1. Ga4TiO8 in #12, Vac_Ga, site 4i at 0.46 0 0.29, in the growth that favours it most: r2SCAN with HSE06 band edges energy of formation for net charge +3 with the electron chemical potential at the VBM 1.85 eV, energy of formation for net charge +2 with the electron chemical potential at the VBM 2.65 eV, energy of formation for net charge -2 with the electron chemical potential at the VBM 7.94 eV, energy of formation for net charge -3 with the electron chemical potential at the VBM 9.46 eV
2. InAl3P3As in #156, on the lattice of GaAl3P3As: r2SCAN ⟨d_NN⟩ 2.361 angstrom, average of the 4 shortest interatomic distances from the In site 2.465 angstrom
3. NbPt2S6 in #12: optB88-vdW DOS near E_F (about ±0.2 eV) 0.583 states/eV per atom
4. NiRh3Ge4 in #6: r2SCAN elastic constant C44 84.0 GPa, elastic constant C55 100 GPa, elastic constant C66 99.8 GPa, elastic constant C15 0.2 GPa, elastic constant C25 -3.9 GPa, elastic constant C35 -1.6 GPa